First-principles data

| Crystal | Symmetry | Method | Remark | Unit-cell volume [Å³] | Number of atoms in the cell |
|---|---|---|---|---|---|
| C<sub>2</sub>ClNO | P-1 | SevenNet-0+D3(BJ) (machine-learned potential) | doubtful: it relaxed to a cell whose proportions differ from the given one's by over 8% | 149.5 | 10 |